Computed values

Crystal & Symmetry & System & Method & Remark & Result \\
\hline
orthorhombic Mg$_3$Cu & Pnma & - & r2SCAN & - & reflectance (450 nm) 84 %; reflectance (550 nm) 84 %; reflectance (633 nm) 85 %; reflectance (650 nm) 85 % \\
orthorhombic TaCoNiRh & Pmmm & - & r2SCAN & - & unscreened plasma energy of free electrons 3.51 eV; least unscreened plasma energy over polarisations 3.16 eV; lowest plasmon 16.39 eV; sunlight absorbed by an opaque piece 40 %; daylight through a 10 nm film 9 %; width of hyperbolic range 0.00 eV \\
monoclinic BaY$_4$Si$_5$O$_{17}$ & P2$_1$/m & K$_{Ba}$ defect, growth conditions giving the lowest defect formation energy & r2SCAN with HSE06 band edges & further charges may be stable & formation energy with Fermi level in mid gap -0.64 eV \\
rhombohedral LiBeSb & R3m & - & r2SCAN+rVV10 & - & density 4.54 g/cm³; energy above competing phases 7 meV/atom; cohesive energy 3.10 eV/atom \\
cubic Fe$_3$Se$_4$ & Fd-3m & - & r2SCAN & not the ground state; doubtful & bulk modulus 70 GPa \\
BaSrPdO3 & Imm2 & - & r2SCAN & - & mean Bader charge (Ba) 1.50 e; mean Bader charge (Sr) 1.58 e; mean Bader charge (Pd) 0.71 e; mean Bader charge (O) -1.26 e \\
rhombohedral Ni$_2$MnFe$_3$(PO$_4$)$_6$ & R3 & - & r2SCAN+U & - & calculated band gap 0.00 eV \\
P4O7Se & P-1 & - & DD-RSH-CAM with spin-orbit coupling & - & calculated band gap 6.25 eV \\
YMg11Au & C2/m & - & r2SCAN & - & colour CIELAB (L*) 89; colour CIELAB (a*) 0.00; colour CIELAB (b*) -2; colour CIELAB (C*) 2 \\
monoclinic BaAg$_2$GeSe$_2$S$_2$ & C2 & - & r2SCAN+rVV10 and r2SCAN & - & largest longitudinal e 0.12 C/m²; largest longitudinal d 3.3 pC/N; largest shear d 9.8 pC/N; size of hydrostatic d 1.5 pC/N; largest longitudinal g 32.8 mV m/N; largest thickness coupling k2 0.2 % \\
hexagonal Zr$_5$Ga$_3$S & P6$_3$/mcm & - & r2SCAN & - & permittivity at 633 nm (ε1) 3.6; permittivity at 633 nm (ε2) 20 \\
Mg3HgS4 & P-43m & S on Hg's site & r2SCAN with HSE06 band edges & - & transition level above valence band (-1/-2) 2.31 eV; transition level below conduction band (-1/-2) 0.66 eV \\